compound; symmetry; experiment; theory; mean phonon frequency by r2SCAN+U [cm⁻¹]; top of the phonon spectrum by r2SCAN+U [cm⁻¹]; zero-point energy by r2SCAN+U [meV per atom]; harmonic heat capacity at 298 K by r2SCAN+U [J/(mol K)]
NiF3 (nickel trifluoride); R-3, rhombohedral; -; harmonic phonons (r2SCAN+U, with PBE+U's Born charges); 336; 669; 62.5; 78.8
CrMoF6; R-3, rhombohedral; -; harmonic phonons (r2SCAN+U, with PBE+U's Born charges); 313; 682; 58.2; 161.6
Na2MnTeO6; R3, rhombohedral; -; harmonic phonons (r2SCAN+U, with PBE+U's Born charges); 383; 708; 71.2; 185
Na5Cr(PO4)2F2; P-3, trigonal; -; harmonic phonons (r2SCAN+U, with PBEsol+U's Born charges); 397; 1163; 73.8; 331
bartelkeite (PbFeGe3O7(OH)2·H2O); -; -; harmonic phonons (r2SCAN+U, with PBEsol+U's Born charges); 652; 3523; 121.2; 306
double perovskite Ba2CoWO6; -; -; harmonic phonons (r2SCAN+U, with PBE+U's Born charges); 305; 812; 56.7; 203
elpasolite-type K2LiFeF6; -; -; harmonic phonons (r2SCAN+U, with PBE+U's Born charges); 247; 555; 46.0; 217
Ni3MnO4; C2/m, monoclinic; -; harmonic phonons (r2SCAN+U, with PBEsol+U's Born charges); 311; 559; 57.8; 163.2
CrF3; R-3c; heat capacity 78.7 J/(mol K) (298 K); harmonic phonons (r2SCAN+U, with PBE+U's Born charges); 337; 711; 62.7; 78.8